With SevenNet-l3i5 (machine-learned potential), we obtain for gallium aluminum nitride (Ga5AlN6) (space group Cm) a unit cell volume (Z = 2) of 277.0 Å³ and a volume per atom of 11.54 Å³.
With DFT-r2SCAN, we obtain for Sc3RhNi2 intermetallic (space group P4/mmm) a unit cell volume of 95.47 Å³ and a number of atoms in the cell of 6.